Computed values

With r²SCAN, we obtain for the actinium rhenium oxide Ac<sub>3</sub>Re<sub>2</sub>O<sub>10</sub> (space group C2/m) a net moment of 0.00 μB/formula unit.